Calculated properties

| crystal | space group | method | remark | result |
|---|---|---|---|---|
| AlGaO$_3$ | R$\bar{3}$ | PET-MAD-S 1.6 (machine-learned potential) | - | unit-cell volume (hexagonal axes, 30 atoms) 272.5 Å³; volume per atom 9.082 Å³ |
| CuS | Fm$\bar{3}$m | SevenNet-l3i5 (machine-learned potential) | - | unit-cell volume 117.6 Å³; number of atoms in the cell 8 |
| Ga$_2$SeS | P$\bar{6}$m2 | PBE+D3(BJ) | - | unit-cell volume (8 atoms) 185.5 Å³ |
| Cu$_2$RuSc$_8$ | C2/m | r2SCAN meta-GGA | - | unit-cell volume (Z = 2) 444.8 Å³ |
| CaMgO$_2$ | Pmmn | DFT-LDA | - | unit-cell volume 88.50 Å³; number of atoms in the cell 8 |
| ZnPdLa$_2$O$_6$ | R$\bar{3}$ | DFT (PBEsol) | - | unit-cell volume (hexagonal axes, Z = 3) 364.5 Å³ |
| Rb$_2$P$_3$ | Fddd | r2SCAN meta-GGA | - | unit-cell volume 2582 Å³; number of formula units Z 16; volume per atom 32.28 Å³ |
| Hf2Zr4C3Sb3 | C2/c | r2SCAN meta-GGA | - | unit-cell volume 854.4 Å³; number of formula units Z 4 |
| SnInAg$_2$ | P4/mmm | DFT (PBEsol) | - | unit-cell volume (Z = 1) 81.49 Å³; volume per atom 20.37 Å³ |
| Ba2ZrTiO6 | P4/mmm | DFT (PBE) | - | unit-cell volume 141.4 Å³; number of atoms in the cell 10; volume per atom 14.14 Å³ |
| Sc$_2$Mg$_2$Te$_5$ | C2/m | r²SCAN+rVV10 | - | unit-cell volume 2028 Å³; number of formula units Z 8 |
| Zn$_4$Li$_{10}$O$_9$ | P4$_2$/nmc | DFT (PBEsol) | - | unit-cell volume (46 atoms) 432.3 Å³ |
| Ga$_2$W$_5$C$_4$ | P$\bar{6}$m2 | r2SCAN meta-GGA | - | unit-cell volume 132.9 Å³; number of formula units Z 1; volume per atom 12.08 Å³ |
| SnInMn$_2$ | P4/mmm | HSE06 hybrid DFT | not the ground state; doubtful | unit-cell volume (4 atoms) 84.20 Å³ |
| Sn$_5$Zn$_3$Ir$_2$ | P$\bar{3}$ | r2SCAN meta-GGA | - | unit-cell volume 1696 Å³; number of atoms in the cell 80; volume per atom 21.20 Å³ |
| L11 CuNi | R$\bar{3}$m | DFT (PBE) | - | unit-cell volume (hexagonal axes, 6 atoms) 68.13 Å³ |